formula & space group & functional & unit cell volume [Å³] & number of formula units Z & volume per atom [Å³] \\
\hline
BaPrBi & I4/mmm & DFT (r2SCAN) & 478.1 & 4 & 39.84 \\